DFT results

crystal; space group; system; theory; result
Hf3N4H; P4mm; -; r2SCAN; "reflectance contrast between polarisations at 633 nm 1 points; average interband ε_2 from 800 to 2500 nm 0.9; mean absorption cross section per unit volume of a small sphere in water at wavelengths from 700 to 1350 nm 32.0 μm² per μm³; mean absorption cross section per unit volume of a small sphere in water at wavelengths from 400 to 700 nm 8.4 μm² per μm³"
YTa2O6; Pmc21; wavelength: 633, thickness: 10; r2SCAN; "reflectance contrast between polarisations at 633 nm 9 points; mean absorption cross section per unit volume of a small sphere in water at wavelengths from 400 to 700 nm 5.5 μm² per μm³; mean absorption cross section per unit volume of a small sphere in water at wavelengths from 700 to 1350 nm 22.3 μm² per μm³; average interband ε_2 from 800 to 2500 nm 7.0"